PuRb3Br7 in #8; r²SCAN+rVV10; VB1–VB2 splitting in the spin channel of the VBM 0.04 eV
Bi2O2F6 in #14; DFT-r2SCAN; VB1–VB2 splitting in the spin channel of the VBM 0.00 eV
NiBiNaO4 in #74; r²SCAN+U; VB1–VB2 splitting in the spin channel of the VBM 0.27 eV
CoCu2SiO5 in #12; r²SCAN+U; VB1–VB2 splitting in the spin channel of the VBM 0.06 eV
C10H14MnO9 in P-1; r²SCAN+rVV10; VB1–VB2 splitting in the spin channel of the VBM 0.27 eV
CsYPuBr6 in P-31c; r²SCAN+rVV10; VB1–VB2 splitting in the spin channel of the VBM 0.00 eV
Cs2GdYS4 in P-3m1; r²SCAN+rVV10; VB1–VB2 splitting in the spin channel of the VBM 0.00 eV
VKCl2F2 in #65; r²SCAN+U; VB1–VB2 splitting in the spin channel of the VBM 0.00 eV
KCuSbBr6 in C2; r²SCAN+rVV10; VB1–VB2 splitting in the spin channel of the VBM 0.05 eV
C9H20ClO3PV in #2; r²SCAN+rVV10; VB1–VB2 splitting in the spin channel of the VBM 0.04 eV; energy offset to the valence-band maximum of the other spin channel 1.70 eV
Cm2SiO4(CO3) in #2; DFT-r2SCAN; VB1–VB2 splitting in the spin channel of the VBM 0.02 eV
CdCoAsO5H in #62; r²SCAN+U; VB1–VB2 splitting in the spin channel of the VBM 0.05 eV